Calculated properties

trigonal TaZrC (P31m, No. 157), at the lattice parameters of TaNbC
functional: r2SCAN meta-GGA
ρ(300 K): 76 micro-ohm cm

hexagonal YPtAs (P6$_{3}$/mmc, No. 194)
functional: PBEsol + spin-orbit coupling
ρ(300 K): 52 micro-ohm cm